Computed values

Q: What does r²SCAN give for O12 Rb4 Sr1 U3 (#229)?
A: The E<sub>f</sub> is -3.04 eV/atom.

Task: estimate the PBEsol result for Ge1 Na2 S3 Se1 Zn1 (#8) (remark: without LO-TO splitting).
Answer: highest optical phonon frequency at Γ 377 cm^-1